Within r²SCAN, with independent particles, Zr3TiTa16N24 in P312 is found to have a film k at 248 nm of 1.58 and a thin-film refractive index (n) at λ = 248 nm of 2.76.